Calculated properties

With GGA-PBEsol, we obtain for the (11-20) surface of Ca3STe2 in P-3m1 (6.4 Å film) a surface electron affinity (EA) of 2.9 eV. Calculations on a (10-10) slab of OTi12Zr6 in #166 with r²SCAN yield a γ_surf of 2.0 J/m2.